* intermetallic Tb6OsIr [Amm2, orthorhombic]: r2SCAN meta-GGA (remark: 4f moments left out) net moment 0.00 μB/formula unit
* intermetallic HfTaRh2 [I4/mmm, tetragonal]: GGA-PBE net moment 0.00 μB/formula unit
* calcium manganate [Imma, orthorhombic]: r2SCAN+U net moment 0.00 μB/formula unit
* CaMg2Sb2 [P-3m1]: r2SCANh net moment 0.00 μB/formula unit